r2SCAN+rVV10 gives Cu2SnTe3 (space group Imm2) a net moment of 0.00 μB/formula unit.
DFT-PBE gives MnO4V (space group P2_1/c) a net moment of 3.99 μB/formula unit.
DFT-PBE predicts that α-dicobalt silicide has a net moment of 0.61 μB/formula unit.
DFT-PBEsol gives CoRh2Sb (space group I4/mmm) a net moment of 2.03 μB/formula unit.
DFT (r2SCAN) gives Mg6VO8 (space group Fm-3m) a net moment of 0.00 μB/formula unit.
DFT-PBEsol predicts that GaSeSi (space group R-3m) has a net moment of 0.00 μB/formula unit.
DFT (r2SCAN) predicts that CaGe2Pd2 (space group P4/nmm) has a net moment of 0.00 μB/formula unit.
r2SCAN+rVV10 gives BaPdTe (space group P-6m2) a net moment of 0.00 μB/formula unit.
HSE06+D3(BJ) gives ScVO2Br2 (space group Pmm2) (remark: other calculations of this phase find no net moment) a net moment of 2.00 μB/formula unit.
DFT (r2SCAN) predicts that PbLaSbTe4 (space group P2/m) has a net moment of 0.00 μB/formula unit.
r2SCAN+rVV10 gives rock-salt cerium phosphide a net moment of 0.9 μB/formula unit.
DFT (r2SCAN) gives Pt3W (space group Pm-3m) a net moment of 1.9 μB/formula unit.
DFT (r2SCAN) predicts that FeH8Ta3 (space group Pm-3m) has a net moment of 1.71 μB/formula unit.
DFT-PBE gives CaAuSb (space group P63mc) a net moment of 0.00 μB/formula unit.
DFT-PBEsol predicts that CoO5SrY2 (space group Immm) (remark: doubtful: the k-mesh, or the interpolation on it, may be too coarse; another spin order may be lower) has a net moment of 2.12 μB/formula unit.
DFT (r2SCAN) gives C2ScTc (space group P6_3/mmc) a net moment of 0.00 μB/formula unit.